Simulation summary

HfRu2Cu (P4/mmm, No. 123), at p = 8 GPa by PBEsol+DMFT => electronic heat capacity coefficient γ 13.628 mJ/(mol K²)
CuTi6N4 (Cmcm, No. 63) by r²SCAN => energy above hull 7 meV/atom, cohesive energy 6.17 eV/atom, states at Fermi level 0.44 per eV per atom, unenhanced Sommerfeld coefficient 11.3 mJ/(mol K²), density 5.55 g/cm³
Hf2ZrNi2 (P4/mbm) by r²SCAN => energy above hull 66 meV/atom, cohesive energy 5.88 eV/atom, states at Fermi level 0.88 per eV per atom, unenhanced Sommerfeld coefficient 10.40 mJ/(mol K²), density 10.83 g/cm³, formation energy with spin-orbit coupling -0.342 eV/atom
Sc4Co2Ir (R-3m, No. 166) by r²SCAN => energy above hull 138 meV/atom, cohesive energy 5.08 eV/atom, states at Fermi level 0.36 per eV per atom, unenhanced Sommerfeld coefficient 5.95 mJ/(mol K²), density 6.57 g/cm³, formation energy with spin-orbit coupling -0.405 eV/atom
MgY2HfO6 (R-3, No. 148) by PET-OMAD-S (machine-learned potential) => lowest optical phonon at the zone centre (negative if imaginary) 153.2 cm⁻¹, mean linear thermal expansion coefficient at 300 K 2.530 10⁻⁶/K, mean Grüneisen parameter at 300 K 0.327, heat capacity at constant pressure at 300 K 197.2 J/(mol K), entropy at 298.15 K 199.1 J/(mol K)
FeSi (P6/mmm, No. 191), cell parameters taken from FeGe by PBEsol+DMFT => electronic heat capacity coefficient γ 45.78 mJ/(mol K²); vs lab value: FeSi (cubic, P213): Sommerfeld coefficient = 5.1 mJ/(mol K²) (linear term below 0.1 K, from defect-induced carriers)
Ta2Nb4Au3C3 (C2/c, No. 15) by r²SCAN => energy above hull 17 meV/atom, cohesive energy 6.71 eV/atom, states at Fermi level 0.50 per eV per atom, unenhanced Sommerfeld coefficient 14.0 mJ/(mol K²), density 12.64 g/cm³, formation energy with spin-orbit coupling -0.493 eV/atom
Mn2CoAu (P4/mmm) by r²SCAN => energy above hull 14 meV/atom, cohesive energy 3.91 eV/atom, states at Fermi level 0.31 per eV per atom, unenhanced Sommerfeld coefficient 2.92 mJ/(mol K²), density 10.66 g/cm³, formation energy with spin-orbit coupling -0.269 eV/atom